Simulation summary

- Li2CeUF8 in I-4: r2SCAN+U distance to the next conduction band of its spin 0.01 eV, distance to the conduction bottom of the other spin 0.90 eV, hole density of states mass 33 m_e, effective density of valence states at 300 K 4.8e+21 per cm³, distance to the next valence band of its spin 0.04 eV
- Gd2Si2O7 in Pnma: DFT-r2SCAN distance to the next conduction band of its spin 0.00 eV, hole mass 4.3 m_e, hole density of states mass 5.7 m_e, effective density of valence states at 300 K 3.5e+20 per cm³, distance to the next valence band of its spin 0.00 eV